Calculated properties

We ran r²SCAN+rVV10 on Pd5PbSe2 (space group I4/mmm) and found that its unit cell volume is 294.7 Å³ and its number of formula units Z is 2.
We ran GGA-PBEsol on MgCuAs (space group P63mc) and found that its volume of the unit cell (6 atoms) is 96.79 Å³ and its volume per atom is 16.13 Å³.
We ran r²SCAN on Au4 Ca5 Ge1 (space group #123) and found that its unit cell volume is 234.8 Å³, its number of formula units Z is 1 and its volume per atom is 23.48 Å³.
When Cd1 Cl6 Cs1 Ga1 (space group #149) is calculated with PET-OMAD-S (machine-learned potential), the unit cell volume is 280.8 Å³ and the number of atoms in the cell is 9.
We ran GGA-PBE on CsCl-type LaHg and found that its unit cell volume (Z = 1) is 60.31 Å³.
When C2 Ta1 V1 (space group #25) is calculated with GGA-PBE, the cell volume is 42.29 Å³ and the number of formula units Z is 1.
We ran LDA on ordered Ge₀.₄Sn₀.₆ (space group #160) and found that its unit-cell volume (hexagonal axes, 30 atoms) is 853.0 Å³ and its volume per atom is 28.43 Å³.
When ScCo3C (space group Pm-3m) is calculated with r²SCAN, the volume of the conventional unit cell (Z = 1) is 54.06 Å³ and the volume per atom is 10.81 Å³.
When ordered AlSe₀.₅S₀.₅ (space group #156) is calculated with LDA, the cell volume (16 atoms) is 358.2 Å³ and the volume per atom is 22.39 Å³.
When In1 S3 Sc6 Tl2 (space group #12) is calculated with HSE, the conventional cell volume is 500.3 Å³ and the number of formula units Z is 2.
When L12 FePd3 (space group Pm-3m) is calculated with GGA-PBEsol, the unit cell volume (4 atoms) is 56.06 Å³.
When Co4 Ge3 Nd2 Sn2 (space group #63) is calculated with GGA-PBE, the unit cell volume (Z = 4) is 819.7 Å³.